First-principles data

Crystal	Symmetry	System	expt.	Method	Remark	Result
monoclinic Lu4Li3Na3O9	P2_1/m	-	-	HSE06	-	total (electronic + ionic) dielectric constant 13.4
cubic Cr4NiZnS8	F-43m	-	-	r2SCAN	-	EFG tensor eigenvalue V_zz for Zn -0.023 ×10²¹ V/m²; electric field gradient asymmetry η at the zinc nucleus 0.00; magnitude of the Zn quadrupole coupling constant 0.067 MHz; highest zero-field quadrupole resonance frequency of the Zn nuclei 0.020 MHz; EFG tensor eigenvalue V_zz for Ni -6.63 ×10²¹ V/m²; electric field gradient asymmetry η at the nickel nucleus 0.00
monoclinic TcNa4N3	Cc	-	-	r2SCAN	-	E above hull 7 meV/atom; cohesive energy per atom 3.45 eV per atom; D_calc 2.97 g cm⁻³
orthorhombic Nb2Si	Pnma	-	-	r2SCAN	-	magnetization M 0.00 μB/atom
monoclinic Ni4GeSi3	P2_1/m	-	-	PBEsol	-	high-energy cut-off of the phonon spectrum 50 meV
tetragonal Rh5Ni2Mn	I4/mmm	-	-	r2SCAN	metallic, and in good metals electrons carry most of the heat	B/G ratio 1.98; longitudinal elastic wave velocity (v_l) 5.85 km s⁻¹; transverse sound velocity 3.21 km s⁻¹; mean sound speed 3.58 km s⁻¹; Debye temperature 453 K; κ_min 1.2 W/m·K
Rb3K2AgBiSb	R3m	-	-	PBEsol	doubtful	total (electronic + ionic) dielectric constant 14.4
orthorhombic SnAg2Se2S	Cmc2_1	-	-	r2SCAN+rVV10	-	C44 9.6 GPa; C55 10.9 GPa; C66 10.2 GPa
monoclinic Ca5GeSe6	C2/m	(111)-oriented surface, terminated by Ca2Se2 over CaGeSe2	-	r2SCAN+rVV10	-	shift of the outer Se atoms toward the vacuum, relative to the slab midplane 0.02 angstrom; shift of the outer Ca atoms toward the vacuum, relative to the slab midplane -0.18 angstrom
Hf2ZrC2N	P-3m1	neutral Zr-on-Hf antisite, 24-atom cell	-	r2SCAN	-	electronic DOS in a window of about ±0.4 eV centered on the Fermi energy 0.152 states/eV per atom
triclinic Ta2LaSrO3N3	P1	-	-	r2SCAN	signs depend on the cell's orientation	NLO coefficient d23 5.52 pm/V; NLO coefficient d22 -3.95 pm/V; NLO coefficient d12 -3.13 pm/V; NLO coefficient d16 -1.06 pm/V
Hf3Ti3Al2	Pmm2	1 + 1 superlattice	-	MACE-MPA-0 (machine-learned potential)	-	E_f -0.21 eV per atom
monoclinic PtHfSr2O6	C2/m	(001) biaxial strain, ε = +3%	-	r2SCAN	-	strain energy per atom 18.43 meV/atom; average in-plane stress (σ_xx + σ_yy)/2 (tensile > 0) 7.509 GPa
cubic TaLiO3	Pm-3m	-	TaLiO3 (trigonal, R3c): bulk modulus 126.36 GPa (298 K, adiabatic, Hill average of single-crystal elastic constants)	HSE06	-	incompressibility 219 GPa
Rh2FeIn	Fm-3m	elements: metals	-	r2SCAN	-	E_form of the lowest-energy stoichiometric antisite pair 0.20 eV
monoclinic ScPdLaTe3	P2_1/m	-	-	r2SCAN+rVV10	-	centre of gravity of the occupied Sc 3d states with respect to the Fermi energy -2.76 eV; number of electrons in occupied 5s states per Te atom 1.7; centre of gravity of the occupied Te 5s states with respect to the Fermi energy -11.61 eV; number of electrons in occupied 5p states per Te atom 4.5; centre of gravity of the occupied Te 5p states with respect to the Fermi energy -3.27 eV
LiBi3S5	C2/m	-	-	r2SCAN shifted to the HSE06 gap	-	calculated offset of the absorption onset above the band gap 0.15 eV; absorption threshold for vertical transitions at α = 10 μm⁻¹ 2.42 eV; direct contribution to the absorption coefficient at 589 nm 2.7 per μm; photovoltaic efficiency limit of a 0.5 μm film from direct optical transitions 23.6 %
triclinic Ag2Ge2RuS5	P1	-	-	r2SCAN+rVV10	-	volume 19.9 Å³ per atom
hexagonal Fe3Mn	P6_3/mmc	-	-	r2SCAN	-	interband part of Im ε(ω) at a photon energy of 0.5 eV 60; interband part of Im ε(ω) at a photon energy of 0.75 eV 57; interband part of Im ε(ω) at a photon energy of 1 eV 45; interband part of Im ε(ω) at a photon energy of 1.25 eV 35; interband part of Im ε(ω) at a photon energy of 1.5 eV 33; interband part of Im ε(ω) at a photon energy of 2 eV 33
tetragonal Bi2LaO4F	P4/mmm	-	-	r2SCAN	-	minimum Bi–O interatomic distance 2.23 angstrom; minimum La–O interatomic distance 2.48 angstrom; minimum Bi–F interatomic distance 3.27 angstrom
Sr3La	P-6m2	-	-	r2SCAN	-	magnetization M 0.25 μB/atom
rhombohedral Pb2TlKCl6	R3	-	-	HSE06	-	calculated band gap 4.13 eV
Au2P3	C2/m	electrons	-	r2SCAN + spin-orbit coupling	The undoped crystal's own electrons and holes change the coefficient by 10 μV/K or more up to 10¹⁹ per cm³ at 300 K, up to 10²⁰ at 600 K and up to 10²⁰ at 900 K, and the second set's often at heavier doping and lower temperature too. Those values, of which some even have their sign reversed, hang on the overlap, and on giving electrons and holes the same relaxation time. r2SCAN can close a real gap. HSE06 gives these bands no gap	maximum PF/τ at 300 K 6.2 ×10¹⁰ W/(m K² s); maximum PF/τ at 600 K 19 ×10¹⁰ W/(m K² s); maximum PF/τ at 900 K 37 ×10¹⁰ W/(m K² s)
triclinic V5MgO12	P1	-	-	r2SCAN+U	-	C24 -17.5 GPa; C25 1.6 GPa; C26 -2.5 GPa; C34 -7.1 GPa; C35 -13.3 GPa; C36 -3.8 GPa
rhombohedral TaBSe	R-3m	neutral Ta self-interstitial (Ta_i), 24-site supercell, all Δμ = 0 relative to the elemental phases	-	rVV10	-	defect formation energy 3.85 eV
CaNi2Ga2	P4/nmm	-	-	r2SCAN	-	bulk resistivity times mean free path along the axis where the product is largest 20.0 ×10⁻¹⁶ Ω m²
orthorhombic Al7Cu5La	Imm2	-	-	r2SCAN	-	interband part of Im ε(ω) at a photon energy of 3 eV 18; interband part of Im ε(ω) at a photon energy of 5 eV 8.2
Na2Ti6O13	C2/m	-	band gap 3.5 eV (powder)	HSE06	-	calculated lowest direct bandgap 4.70 eV; D_calc 3.53 g cm⁻³; decomposition energy (negative if stable) -8 meV/atom
orthorhombic InAu3Ca4	Pmm2	-	-	r2SCAN	-	E_f -0.74 eV per atom
trigonal Al2Pd2MgLi	P-3m1	-	-	r2SCAN	-	wavelength of the reflectance dip 480 nm; reflectance R(λ_dip) 31 %
Cs2AgI	R3m	-	-	r2SCAN	-	calculated E_g (direct) 2.162 eV
rhombohedral Ru3CuO12	R3c	-	-	r2SCAN+U	-	energy separation between the spin-up and spin-down valence band maxima 1.26 eV; energy of the other spin channel's band edge above the conduction band minimum 0.20 eV